DFT results

Task: estimate the HSE06 result for layered LiMoO2 in R-3m, #166.
Answer: unit cell volume (hexagonal axes, Z = 3) 105.3 Å³

Task: estimate the r2SCAN+D3(BJ) result for NiO2 in P63mc, #186.
Answer: cell volume V (6 atoms) 58.53 Å³